Calculated properties

B3FMg5O9 in Pnma, nitrogen on the oxygen site, on the 8d position, fractional coordinates 0.05, 0.55, 0.74
functional: HSE
transition level above valence band (0/-1): 2.87 eV
transition level below conduction band (0/-1): 4.40 eV

HfNiZr2 in Cmcm
functional: r²SCAN
field gradient Vzz (Hf): 0.66 ×10²¹ V/m²
field gradient's asymmetry (Hf): 0.39
quadrupole coupling size (Hf): 53.7 MHz
highest NQR line (Hf): 11.3 MHz
field gradient Vzz (Zr): -4.11 ×10²¹ V/m²
field gradient's asymmetry (Zr): 0.23